DFT results

Crystal, Symmetry, Theory, Lowest singlet exciton binding energy from the Bethe–Salpeter equation [eV], Exciton singlet–triplet splitting [meV], Polarization-maximized oscillator strength of the lowest bright excitonic transition [per nm³], Total oscillator strength of the lowest bright exciton [per nm³], Offset above S_1 of the lowest singlet exciton that is not optically dark [meV], E(first bright exciton) − E(S_1) [meV]
orthorhombic Rb3CuO2F2, Pmma, the Bethe-Salpeter equation (on r2SCAN's bands), 2.353, 599.5, 11.5, 3.82, 620, 1229
CaSn2O4, Imma, the Bethe-Salpeter equation (on r2SCAN's bands), 0.395, 132.7, 1.0, 0.34, 144, 144